{"compound": "Y2Fe3Al14", "space_group": "P63/mmc", "method": "r2SCAN", "E_hull [meV per atom]": 7, "cohesion energy [eV atom⁻¹]": 4.16, "density of states at the Fermi level [per eV per atom]": 0.39, "bare electronic specific heat coefficient γ [mJ/(mol K²)]": 17.5, "ρ [g/cm^3]": 4.04}